With GGA-PBEsol, we obtain for Pt10TaHf (C2/m, monoclinic) (-1% biaxial strain in the (001) plane) a theoretical bandgap energy of 0.00 eV.
Calculations on pyrargyrite (silver orthothioantimonite) with r²SCAN yield a principal EFG component Vzz at the Ag site of -15.7 ×10²¹ V/m², an Ag quadrupolar asymmetry parameter ηQ of 0.68, a principal EFG component Vzz at the Sb site of -23.4 ×10²¹ V/m², a Sb quadrupolar asymmetry parameter ηQ of 0.00, a Sb quadrupolar coupling constant CQ (absolute value) of 307 MHz and a Sb NQR frequency ν_NQR (highest line) of 92.2 MHz.